crystal & symmetry & method & CIE 1976 lightness & CIELAB a* & CIELAB b* & CIE 1976 a,b chroma \\
\hline
Tl2Sn3Se6 & C2/m & r2SCAN+rVV10 & 65 & -2 & -4 & 4 \\
lanthanum cobalt silicide (LaCoSi$_3$) & I4mm & r²SCAN & 79 & 1 & 2 & 3 \\
intermetallic RbGa$_2$Bi$_2$ & I4/mmm & r2SCAN+rVV10 & 71 & 2 & -1 & 3 \\
lanthanum platinum silicide (La$_2$Pt$_3$Si$_5$) & Ibam & r²SCAN & 74 & 0.00 & 0.00 & 0.00 \\
In4Ga & P4/nbm & r²SCAN & 93 & 0.00 & 0.00 & 0.00 \\
strontium nickel germanide (SrNi$_3$Ge$_2$) & P6$_3$/mmc & r²SCAN & 75 & 3 & 9 & 10 \\
strontium zinc arsenide (Sr$_2$ZnAs) & Amm2 & r2SCAN+rVV10 & 70 & -4 & 7 & 8 \\
Pd6AgZn & P4/mmm & r²SCAN & 83 & 2 & 1 & 2 \\
intermetallic Li$_2$ZnGa & F-43m & r²SCAN & 72 & 47 & 16 & 50 \\
intermetallic Sc$_2$In & P6$_3$/mmc & r²SCAN & 74 & 2 & 4 & 5 \\
zirconium copper germanide (Zr$_3$Cu$_4$Ge$_4$) & Immm & r²SCAN & 76 & 0.00 & -3 & 3 \\
LaZn6Ga2 & P4/mmm & r²SCAN & 85 & 2 & 0.00 & 2 \\
calcium gold silicide (Ca$_2$Au$_3$Si) & Cm & r²SCAN & 79 & 1 & 1 & 1 \\
intermetallic Ca$_2$Ag$_2$Al & Immm & r²SCAN & 89 & 0.00 & 4 & 4 \\
intermetallic Mn$_6$RuIr & P4/m & r²SCAN & 81 & 0.00 & 2 & 2 \\
LaMnFeC2 & I-4m2 & r²SCAN & 75 & 3 & 7 & 8 \\
BaLa2Mg3 & P4/mmm & r²SCAN & 80 & -4 & 3 & 5 \\
YPd8Zn2 & C2/m & r²SCAN & 81 & 0.00 & 3 & 3 \\
intermetallic Li$_6$Pt$_2$Cu & R-3m & r²SCAN & 75 & -3 & -7 & 7 \\
BaAg2Bi2 & P4/nmm & r2SCAN+rVV10 & 73 & -1 & -4 & 4 \\
intermetallic Li$_2$AuGa & F-43m & r²SCAN & 95 & -3 & 9 & 9 \\
intermetallic RhPdZnSn & I-4m2 & r²SCAN & 70 & 5 & -2 & 6 \\
intermetallic Sr$_6$RhIr & C2/m & r2SCAN+rVV10 & 76 & -1 & 9 & 9 \\
intermetallic WNiPt & Imm2 & r²SCAN & 81 & 1 & 0.00 & 1 \\